With r2SCAN+rVV10, we obtain for Cl₆Cs₂GaLa (space group Fm-3m) a highest NQR line (Cl) of 2.33 MHz. With r2SCAN+U, we obtain for A-site-ordered spinel Cr₄FeLiO₈ a highest NQR line (Cr) of 2.17 MHz.